K₃WCl₂F₆ in P-3m1, no. 164
functional: r2SCAN+U
magnetic moment: 0.00 μB per atom

Cr₂Rh₅, (001)-oriented film, thickness ≈ 10 Å, indexed as {11-23} in the underlying hexagonal cell, Ni substituted for the outermost Rh
functional: N12
magnetic moment: 0.18 μB per atom

SrY(BO₃)₂ in R-3, no. 148
functional: r2SCAN
magnetic moment: 0.10 μB per atom

SrMnAl₉ in P6₃/mmc, no. 194
functional: r2SCAN
magnetic moment: 0.00 μB per atom

V3Si2 in P4/mbm
functional: r2SCAN
magnetic moment: 0.16 μB per atom

MgCoGeO₄ in Imma, no. 74
functional: r2SCAN+U
magnetic moment: 0.00 μB per atom

Ca₄Mg₁₃Al₁₂ in I-43m, no. 217
functional: r2SCAN
magnetic moment: 0.00 μB per atom

Fe₄AlSi₃ in R3, no. 146
functional: r2SCAN
magnetic moment: 0.68 μB per atom

TlOsF6 in R-3m
functional: r2SCAN
magnetic moment: 0.00 μB per atom

Cs₂Na₂IrO₄ in C2/m, no. 12
functional: r2SCAN
magnetic moment: 0.00 μB per atom

EuRh₃Ge₇ in R-3c, no. 167
functional: r2SCAN
magnetic moment: 0.00 μB per atom

CrP₂O₈ in C2/c, no. 15
functional: r2SCAN
magnetic moment: 0.18 μB per atom

Rb₃Au₄ in Cmcm, no. 63
functional: r2SCAN+rVV10
magnetic moment: 0.00 μB per atom

Cu₂GaBS₄ in I-4, no. 82
functional: r2SCAN+rVV10
magnetic moment: 0.00 μB per atom

CrAm₂TaO₆ in C2/m, no. 12
functional: r2SCAN+U
magnetic moment: 1.10 μB per atom

LaS₅ in Cmcm, no. 63
functional: r2SCAN+D4
magnetic moment: 0.00 μB per atom

Cr₃B₄ in Immm, no. 71
functional: B3LYP
remark: in its own antiferromagnetic order
magnetic moment: 0.00 μB per atom

GdHBrF in R-3m, no. 166
functional: r2SCAN+rVV10
magnetic moment: 0.00 μB per atom

vanadium diselenide (VSe₂) in P6₃mc, no. 186, at the lattice parameters of TaSe₂
functional: vdW-DF2
magnetic moment: 0.33 μB per atom

Lu₃Fe₂Ge₇ in Cmmm, no. 65
functional: r2SCAN
magnetic moment: 0.00 μB per atom

TaMn₂Ga in P4/mmm, no. 123, biaxially strained by +3.6% in the (001) plane
functional: r2SCAN
remark: doubtful: the cells may be in different spin or electronic states, so their differences needn't come from the stated change
magnetic moment: 1.04 μB per atom

Zr4TiC5 in R-3m
functional: r2SCAN
magnetic moment: 0.00 μB per atom

CeInSiS₄ in P-1, no. 2
functional: r2SCAN+rVV10
magnetic moment: 0.00 μB per atom

BAsO3 in R3
functional: r2SCAN+rVV10
magnetic moment: 0.00 μB per atom

Sn₂VO₃(BO₃) in P1, no. 1
functional: r2SCAN+rVV10
magnetic moment: 0.00 μB per atom

Sc₂Zr₈O₁₉ in P-4m2, no. 115
functional: r2SCAN
magnetic moment: 0.00 μB per atom

MnGe₄Se₅ in I4, no. 79
functional: PBEsol+U+SOC
remark: not the ground state
magnetic moment: 0.50 μB per atom

ZrMnB₄ in Pbam, no. 55
functional: r2SCAN
magnetic moment: 0.00 μB per atom

Sr₂CrO₃Cl in P4/nmm, no. 129
functional: r2SCAN+U
magnetic moment: 0.00 μB per atom

VSbS3 in Pnma
functional: r2SCAN+rVV10
magnetic moment: 0.40 μB per atom

TiV₂ in P6/mmm, no. 191
functional: r2SCAN
remark: the magnetic order is undecided
magnetic moment: 0.19 μB per atom

Ag₂FeCuP₂O₈ in P-4, no. 81, at the lattice parameters of Ag₂FeCuAs₂O₈
functional: HSE06
remark: doubtful: it relaxed to a cell whose proportions differ from the given one's by over 8%
magnetic moment: 0.36 μB per atom